{"compound": "Sr3Bi2O", "space_group": "Cmcm", "method": "r2SCAN+rVV10", "spectral position of the reflectivity minimum [nm]": 460, "minimum reflectance of the dip [%]": 21}
{"compound": "YIrB", "space_group": "P-6m2", "method": "r2SCAN", "spectral position of the reflectivity minimum [nm]": 480, "minimum reflectance of the dip [%]": 38}
{"compound": "Sn4Bi", "space_group": "R-3m", "method": "r2SCAN+rVV10", "spectral position of the reflectivity minimum [nm]": 630, "minimum reflectance of the dip [%]": 81}
{"compound": "Sc4BiSe2", "space_group": "Cmcm", "method": "r2SCAN", "spectral position of the reflectivity minimum [nm]": 460, "minimum reflectance of the dip [%]": 29}